Simulation summary

Crystal & Symmetry & System & Method & Remark & Result & expt. \\
\hline
spinel tin nitride (Sn3N4) & No. 227 & - & DFT-r2SCAN & - & S$_{vib}$ at 50 K 7.0 J/(mol K); S$_{vib}$ at 100 K 29.4 J/(mol K); S$_{vib}$ at 200 K 79.8 J/(mol K); S$_{vib}$ at 298 K 125.3 J/(mol K); S$_{vib}$ at 600 K 227.5 J/(mol K); S$_{vib}$ at 1000 K 312.2 J/(mol K) & - \\
Fe$_{12}$O$_{13}$ & No. 1 & - & r2SCAN+U & - & S$_{vib}$ at 50 K 22 J/(mol K); S$_{vib}$ at 100 K 112 J/(mol K); S$_{vib}$ at 200 K 335 J/(mol K); S$_{vib}$ at 298 K 522 J/(mol K); S$_{vib}$ at 600 K 915 J/(mol K); S$_{vib}$ at 1000 K 1225 J/(mol K) & - \\
glassy Cu$_{68}$N$_{32}$ & - & - & DFT-r2SCAN & a learned potential made the glass & lattice vibrational entropy at room temperature 3.48 k_B per atom; zero-point energy 51.9 meV per atom & - \\
Sc2O2S & P63/mmc & - & r2SCAN, harmonic & - & ω$_{upper}$/ω$_{lower}$ of the lowest phonon gap (r2SCAN, 1 if none) 1; zero-point energy (r2SCAN) 62.1 meV per atom; vib. entropy (298 K, r2SCAN) 90.0 J/(mol K) & standard entropy 90.8 J/(mol K) (hexagonal, 298 K) \\
chalcopyrite copper gallium diselenide (CuGaSe2) & - & - & DFT-r2SCAN & - & molar heat capacity at constant volume at 50 K 33.2 J/(mol K); molar heat capacity at constant volume at 100 K 66.0 J/(mol K); molar heat capacity at constant volume at 200 K 88.4 J/(mol K); molar heat capacity at constant volume at 298 K 94.4 J/(mol K); molar heat capacity at constant volume at 600 K 98.4 J/(mol K); molar heat capacity at constant volume at 1000 K 99.2 J/(mol K) & - \\
Ga$_5$AuBa$_2$ & No. 63 & - & DFT-r2SCAN & - & E_above_hull 44 meV per atom; cohesive energy (E$_{coh}$) 3.26 eV per atom; total density of states (TDOS) at E$_F$ 0.41 per eV per atom; γ$_{bare}$ 7.84 mJ/(mol K²); D$_{calc}$ 6.71 g/cm3; formation energy per atom including spin-orbit coupling -0.554 eV per atom & - \\
Ni$_3$Ta$_2$Si & No. 166 & - & DFT-r2SCAN & - & E_above_hull 14 meV per atom; cohesive energy (E$_{coh}$) 6.27 eV per atom; total density of states (TDOS) at E$_F$ 0.49 per eV per atom; γ$_{bare}$ 7.02 mJ/(mol K²); D$_{calc}$ 12.22 g/cm3; formation energy per atom including spin-orbit coupling -0.513 eV per atom & - \\
SnInSe$_2$ & No. 166 & - & r2SCAN+rVV10 & - & E_above_hull 93 meV per atom; cohesive energy (E$_{coh}$) 3.35 eV per atom; total density of states (TDOS) at E$_F$ 0.46 per eV per atom; γ$_{bare}$ 4.32 mJ/(mol K²); D$_{calc}$ 6.32 g/cm3; formation energy per atom including spin-orbit coupling -0.466 eV per atom & - \\
melt-quenched amorphous W$_{67}$Si$_{33}$ & - & - & DFT-r2SCAN & a learned potential made the glass & total density of states (TDOS) at E$_F$ 0.51 per eV per atom; band-structure Sommerfeld coefficient γ$_{band}$ 1.4 ×10⁻⁴ k_B/K per atom & - \\
Ir$_3$CoW$_2$ & No. 166 & - & PBEsol+DMFT & not the ground state & γ 30.546 mJ/(mol K²) & - \\
InCo$_4$Nb & No. 216 & - & DFT-r2SCAN & - & E_above_hull 79 meV per atom; cohesive energy (E$_{coh}$) 4.63 eV per atom; total density of states (TDOS) at E$_F$ 0.96 per eV per atom; γ$_{bare}$ 13.50 mJ/(mol K²); D$_{calc}$ 9.23 g/cm3 & - \\
VSn & I4/mmm & (001) surface, 7.4 Å film & PBEsol+DMFT & - & γ 4.506 mJ/(mol K²) & - \\
GaKPH & No. 156 & - & DFT-r2SCAN & - & molar heat capacity at constant volume at 50 K 23.6 J/(mol K); molar heat capacity at constant volume at 100 K 46.0 J/(mol K); molar heat capacity at constant volume at 200 K 65.6 J/(mol K); molar heat capacity at constant volume at 298 K 75.2 J/(mol K); molar heat capacity at constant volume at 600 K 88.8 J/(mol K); molar heat capacity at constant volume at 1000 K 94.8 J/(mol K) & - \\
IrLiK$_3$O$_4$ & No. 15 & - & DFT-r2SCAN & - & molar heat capacity at constant volume at 50 K 52.2 J/(mol K); molar heat capacity at constant volume at 100 K 105.3 J/(mol K); molar heat capacity at constant volume at 200 K 157.5 J/(mol K); molar heat capacity at constant volume at 298 K 184.5 J/(mol K); molar heat capacity at constant volume at 600 K 212.4 J/(mol K); molar heat capacity at constant volume at 1000 K 219.6 J/(mol K) & - \\
Pd$_2$ZrSrSb$_2$ & No. 164 & - & DFT-r2SCAN & - & E_above_hull 8 meV per atom; cohesive energy (E$_{coh}$) 4.40 eV per atom; total density of states (TDOS) at E$_F$ 0.48 per eV per atom; γ$_{bare}$ 6.78 mJ/(mol K²); D$_{calc}$ 7.43 g/cm3; formation energy per atom including spin-orbit coupling -0.934 eV per atom & - \\
Pd$_2$Sr$_6$N & No. 14 & - & DFT-r2SCAN & - & E_above_hull 29 meV per atom; cohesive energy (E$_{coh}$) 3.15 eV per atom; total density of states (TDOS) at E$_F$ 0.48 per eV per atom; γ$_{bare}$ 10.17 mJ/(mol K²); D$_{calc}$ 4.27 g/cm3 & - \\
Al$_7$BN$_8$ & No. 8 & - & r2SCAN, quasi-harmonic to first order, at constant pressure, with the electrons' part, if any & - & heat capacity at constant pressure at room temperature (r2SCAN) 237 J/(mol K) & - \\
Ni$_6$PtPd & No. 164 & (2,2) superlattice & PBEsol+DMFT & - & γ 144.32 mJ/(mol K²) & - \\
MgO (magnesium oxide) & No. 225 & - & DFT-r2SCAN & - & S$_{vib}$ at 50 K 0.2 J/(mol K); S$_{vib}$ at 100 K 2.6 J/(mol K); S$_{vib}$ at 200 K 14.0 J/(mol K); S$_{vib}$ at 298 K 26.8 J/(mol K); S$_{vib}$ at 600 K 56.2 J/(mol K); S$_{vib}$ at 1000 K 80.4 J/(mol K) & standard entropy 26.94 J/(mol K) (periclase, 298 K) \\
RbTeCl₆ & R3̄m, #166 & - & r2SCAN+rVV10 & - & E_above_hull 38 meV per atom; cohesive energy (E$_{coh}$) 2.52 eV per atom; total density of states (TDOS) at E$_F$ 0.37 per eV per atom; γ$_{bare}$ 6.96 mJ/(mol K²); D$_{calc}$ 3.08 g/cm3; formation energy per atom including spin-orbit coupling -1.108 eV per atom & - \\
Tl4MnI7 & P21/m & - & r2SCAN+U+rVV10 & - & E_above_hull 92 meV per atom; total density of states (TDOS) at E$_F$ 0.26 per eV per atom; γ$_{bare}$ 7.3 mJ/(mol K²); D$_{calc}$ 5.88 g/cm3; formation energy per atom including spin-orbit coupling -0.563 eV per atom & - \\
Ir$_3$NiCa$_2$ & No. 166 & - & DFT-r2SCAN & - & E_above_hull 4 meV per atom; cohesive energy (E$_{coh}$) 5.51 eV per atom; total density of states (TDOS) at E$_F$ 0.56 per eV per atom; γ$_{bare}$ 7.92 mJ/(mol K²); D$_{calc}$ 11.62 g/cm3; formation energy per atom including spin-orbit coupling -0.480 eV per atom & - \\
glassy 69SiO$_2$-31CaO (mol%) & - & - & r2SCAN+rVV10 & a learned potential made the glass & lattice vibrational entropy at room temperature 1.95 k_B per atom; zero-point energy 93.0 meV per atom & - \\
Bi$_4$Pd$_3$Ca$_2$ & No. 139 & - & r2SCAN+rVV10 & - & E_above_hull 37 meV per atom; cohesive energy (E$_{coh}$) 3.70 eV per atom; total density of states (TDOS) at E$_F$ 0.42 per eV per atom; γ$_{bare}$ 8.82 mJ/(mol K²); D$_{calc}$ 9.11 g/cm3; formation energy per atom including spin-orbit coupling -0.554 eV per atom & - \\
Ni$_6$Pd$_2$N & No. 225 & (111)-oriented surface, 4.2 Å thick film & PBEsol+DMFT & - & γ 100.71 mJ/(mol K²) & - \\
RuCrNb$_2$ & No. 123 & (110)-oriented surface, 4.4 Å thick film & PBEsol+DMFT & - & γ 35.304 mJ/(mol K²) & - \\
Ti2Mn3Si & P63/mmc & - & PBEsol+DMFT & - & γ 20.334 mJ/(mol K²) & - \\
Pd$_4$SbAs & No. 36 & - & DFT-r2SCAN & - & E_above_hull 31 meV per atom; cohesive energy (E$_{coh}$) 4.02 eV per atom; total density of states (TDOS) at E$_F$ 0.27 per eV per atom; γ$_{bare}$ 3.78 mJ/(mol K²); D$_{calc}$ 10.39 g/cm3; formation energy per atom including spin-orbit coupling -0.380 eV per atom & - \\
CuNb$_4$P & No. 124 & - & DFT-r2SCAN & - & E_above_hull 94 meV per atom; cohesive energy (E$_{coh}$) 5.90 eV per atom; total density of states (TDOS) at E$_F$ 0.81 per eV per atom; γ$_{bare}$ 11.52 mJ/(mol K²); D$_{calc}$ 8.15 g/cm3 & - \\
SrAg2SnSe2S2 & C2 & - & r2SCAN+rVV10 & - & S$_{vib}$ at 50 K 67.2 J/(mol K); S$_{vib}$ at 100 K 149.6 J/(mol K); S$_{vib}$ at 200 K 263.2 J/(mol K); S$_{vib}$ at 298 K 337.6 J/(mol K); S$_{vib}$ at 600 K 473.6 J/(mol K); S$_{vib}$ at 1000 K 574.4 J/(mol K) & - \\
Al$_3$PdSr & No. 107 & - & DFT-r2SCAN & - & E_above_hull 27 meV per atom; cohesive energy (E$_{coh}$) 3.89 eV per atom; total density of states (TDOS) at E$_F$ 0.40 per eV per atom; γ$_{bare}$ 4.75 mJ/(mol K²); D$_{calc}$ 4.37 g/cm3 & - \\
Mg$_2$SrAs$_2$ & No. 164 & - & r2SCAN+rVV10 & - & molar heat capacity at constant volume at 50 K 32.0 J/(mol K); molar heat capacity at constant volume at 100 K 75.0 J/(mol K); molar heat capacity at constant volume at 200 K 107.5 J/(mol K); molar heat capacity at constant volume at 298 K 116.5 J/(mol K); molar heat capacity at constant volume at 600 K 122.5 J/(mol K); molar heat capacity at constant volume at 1000 K 124.0 J/(mol K) & - \\